Computed values

Zn in an interstitial position in monoclinic lanthanum dititanate was studied in r2SCAN, against HSE06's band edges, where its trap depth of the deepest defect level, relative to the nearest band edge equals 0.38 eV.

An Al-for-Ti substitution in TiGeO$_4$ (space group Cmmm) was studied in r2SCAN, against HSE06's band edges, where its trap depth of the deepest defect level, relative to the nearest band edge equals 0.42 eV, its acceptor level above the VBM equals 0.42 eV, its classical carrier capture barrier ΔE$_b$ equals 0.56 eV and its acceptor-related photoluminescence band maximum ħω_max equals 1.49 eV.